Simulation summary

La2CuFeO6 (P2_1/c) / r²SCAN+U and HSE06 / strongest infrared line wavenumber 314 cm^-1 / IR intensity of the most intense mode 1538 km/mol / total intensity of the IR-active modes 10665 km/mol / largest ωLO among the polar modes 626 cm^-1
Sr2Pd4Sb3P (P-4m2), Sb-121 Moessbauer spectrometry / r2SCAN meta-GGA / mean IS (vs. InSb) 0.77 mm/s
Cs2NaInH6 (Fm-3m), at 3 GPa / r²SCAN+D3(BJ)-ATM / lowest zone-centre optic mode frequency (negative when imaginary) 88.29 cm^-1 / mean clamped-ion dielectric constant 3.825 / n∞ (orientational average) 1.956 / Δn (ne − no) 0.000
Co2Al3 (I4/mmm) / HSE06 hybrid DFT / net magnetic moment μ 0.25 μ_B/atom
Sr3B2Se6 (C2/c), at 600 kelvin / r²SCAN+rVV10 / κL ∥ a (within one 100 nm grain) 0.67 W/m-K / κL along b in a single 100 nm grain 0.62 W/m-K / lattice thermal conductivity along the c axis within a single 100 nm grain 0.55 W/m-K
Li2CrV3O8 (C2/c) / r²SCAN+U / effective density of states for holes at T = 300 K 2.3e+20 per cm³ / energy offset ΔE to the next same-spin valence band 0.04 eV / separation of the valence-band edges of the two spin channels 0.89 eV
manganese(IV) oxide (MnO2), thin (001)-oriented layer, around 10 angstroms thick, outermost oxygen swapped out for selenium / HSE06 hybrid DFT / density of electronic states g(E) within roughly 0.2 eV on either side of the Fermi level 0.094 states/eV per atom / degree of spin polarisation around EF 81.79 % / largest single-site spin moment (m_max) 3.309 μB
BaLaCdNbO6 (P1) / HSE06 hybrid DFT / computed band gap 4.68 eV
Ba6SnNb4O18 (R-3m) / r2SCAN meta-GGA / mean net atomic charge of Ba from Bader analysis 1.61 e / mean net atomic charge of Sn from Bader analysis 2.56 e / mean net atomic charge of Nb from Bader analysis 2.79 e / mean net atomic charge of O from Bader analysis -1.30 e
christelite (Cu2Zn3(SO4)2(OH)6·4H2O) / r²SCAN+U / occupation n_3d per Cu atom 9.2 / barycentre of the filled part of the Cu 3d band referenced to the valence band edge Ev -3.10 eV / occupation n_3d per Zn atom 10 / barycentre of the filled part of the Zn 3d band referenced to the valence band edge Ev -4.15 eV / occupation n_1s per H atom 0.3 / barycentre of the filled part of the H 1s band referenced to the valence band edge Ev -7.34 eV
ScHfCoIr (F-43m), (100) surface, ending in half a plane of CoIr over ScHf / r2SCAN meta-GGA / surface relaxation Δz of the outer Co atoms (relative to the slab center, outward positive) -0.32 angstrom / surface relaxation Δz of the outer Ir atoms (relative to the slab center, outward positive) -0.31 angstrom
pyrochlore Dy2Mo2O7 / r2SCAN meta-GGA / shear modulus G 88 GPa / modulus of elasticity 231 GPa